{"compound": "La2O5Y2", "space_group": "R-3m, #166", "method": "r2SCAN", "magnetic moment per atom [μB/atom]": 0.00}
{"compound": "NSc2Zn", "space_group": "Cmcm, #63", "method": "r2SCAN", "mean Bader charge on scandium atoms [e]": 1.59, "mean Bader charge on zinc atoms [e]": -1.17, "mean Bader charge on nitrogen atoms [e]": -2.00}
{"compound": "C19H25NO8", "space_group": "P1, #1", "method": "HSE06", "calculated min. direct gap [eV]": 4.35, "calculated fundamental gap including spin–orbit effects [eV]": 4.33}
{"compound": "ordered Mg0.5Hg0.5Se", "space_group": "Pmn2_1, #31", "method": "r2SCAN+rVV10 and r2SCAN", "remark": "signs depend on the cell's orientation", "e15 coefficient [C m⁻²]": -0.24, "e24 coefficient [C m⁻²]": -0.22, "e31 coefficient [C m⁻²]": -0.29, "e32 coefficient [C m⁻²]": -0.20, "e33 coefficient [C m⁻²]": 0.34}
{"compound": "NZn2", "space_group": "P4_2/mnm, #136", "method": "v2-sregTM", "near-Fermi-level density of states (DOS, window half-width ≈ 0.2 eV) [states/eV per atom]": 0.432}
{"compound": "Ba2GeTe2Se2", "space_group": "P21/m", "system": "neutral Te vacancy, Te-rich", "method": "r2SCAN+rVV10", "E_f [eV]": 1.31}
{"compound": "AgCuSe", "space_group": "Cm, #8", "observed": "AgCuSe (eucairite): density = 7.7 g/cm³", "method": "r2SCAN", "energy above the convex hull [meV/atom]": 49, "atomisation energy per atom [eV per atom]": 3.20, "theoretical density [g/cm3]": 6.81}
{"compound": "Ba2PtRhSn4", "space_group": "Amm2, #38", "method": "r2SCAN", "electric field gradient Vzz at Rh [×10²¹ V/m²]": -3.18}
{"compound": "CaF2", "space_group": "Fm-3m, #225", "system": "complex of Y on the Ca site and Y on the Ca site (Y_Ca–Y_Ca)", "method": "HSE06", "total magnetic moment in charge state +2 [μB]": 0}
{"compound": "Ti10MnSb5", "space_group": "I422", "method": "r2SCAN", "mean atomic volume [Å3/atom]": 18.1}
{"compound": "Ag3F7In", "space_group": "Cm, #8", "method": "r2SCAN", "stiffness matrix element C11 [GPa]": 85.2, "stiffness matrix element C12 [GPa]": 57.6, "stiffness matrix element C13 [GPa]": 56.1, "stiffness matrix element C22 [GPa]": 78.1, "stiffness matrix element C23 [GPa]": 58.2, "stiffness matrix element C33 [GPa]": 103}
{"compound": "Rb8IBr4Cl3", "space_group": "R-3m", "method": "r2SCAN+rVV10", "density-of-states mass of conduction electrons [m_e]": 0.39, "300 K effective density of conduction-band states NC [cm^-3]": 6.2e+18, "energy difference between the first and second conduction bands [eV]": 0.95, "hole effective mass mp* [m_e]": 5.5, "density of states effective mass of holes [m_e]": 4.3, "effective density of states for holes at T = 300 K [cm^-3]": 2.2e+20}